DFT results

At the r2SCAN meta-GGA level, CaMg<sub>2</sub>Al<sub>9</sub> (R-3m, no. 166) shows an imaginary part of the interband dielectric function at 0.5 eV of 200, an imaginary part of the interband dielectric function at 0.75 eV of 107, an imaginary part of the interband dielectric function at 1 eV of 60, an imaginary part of the interband dielectric function at 1.25 eV of 42, an imaginary part of the interband dielectric function at 1.5 eV of 33 and an imaginary part of the interband dielectric function at 2 eV of 26.

At the r2SCAN meta-GGA level, Zn<sub>6</sub>Ga<sub>5</sub> (C2/m, no. 12) shows an imaginary part of the interband dielectric function at 0.5 eV of 215, an imaginary part of the interband dielectric function at 0.75 eV of 123, an imaginary part of the interband dielectric function at 1 eV of 89, an imaginary part of the interband dielectric function at 1.25 eV of 76, an imaginary part of the interband dielectric function at 1.5 eV of 62 and an imaginary part of the interband dielectric function at 2 eV of 30.

At the r2SCAN meta-GGA level, ZnTi<sub>3</sub>N<sub>2</sub> (P6<sub>3</sub>/mmc, no. 194) shows an imaginary part of the interband dielectric function at 0.5 eV of 69, an imaginary part of the interband dielectric function at 0.75 eV of 46, an imaginary part of the interband dielectric function at 1 eV of 37, an imaginary part of the interband dielectric function at 1.25 eV of 43, an imaginary part of the interband dielectric function at 1.5 eV of 31 and an imaginary part of the interband dielectric function at 2 eV of 19.

According to r2SCAN meta-GGA, Y<sub>3</sub>PdIn<sub>3</sub>Si<sub>2</sub> (P-62m, no. 189) has an imaginary part of the interband dielectric function at 3 eV of 17 and an imaginary part of the interband dielectric function at 5 eV of 7.1.

According to r²SCAN+rVV10, ZrSeCl (Pmmn) has an imaginary part of the interband dielectric function at 3 eV of 4.8 and an imaginary part of the interband dielectric function at 5 eV of 4.2.

According to r2SCAN meta-GGA, AgZn3Al2 (Pmc21) has an imaginary part of the interband dielectric function at 0.5 eV of 161, an imaginary part of the interband dielectric function at 0.75 eV of 97, an imaginary part of the interband dielectric function at 1 eV of 64, an imaginary part of the interband dielectric function at 1.25 eV of 48, an imaginary part of the interband dielectric function at 1.5 eV of 51 and an imaginary part of the interband dielectric function at 2 eV of 35.

At the r2SCAN meta-GGA level, Sc<sub>6</sub>As<sub>2</sub>PS<sub>3</sub> (C2/m, no. 12) shows an imaginary part of the interband dielectric function at 0.5 eV of 11, an imaginary part of the interband dielectric function at 0.75 eV of 3.7, an imaginary part of the interband dielectric function at 1 eV of 1.8, an imaginary part of the interband dielectric function at 1.25 eV of 1.3, an imaginary part of the interband dielectric function at 1.5 eV of 2.1 and an imaginary part of the interband dielectric function at 2 eV of 4.7.

At the r2SCAN meta-GGA level, V<sub>4</sub>W (R-3m, no. 166) shows an imaginary part of the interband dielectric function at 3 eV of 21 and an imaginary part of the interband dielectric function at 5 eV of 13.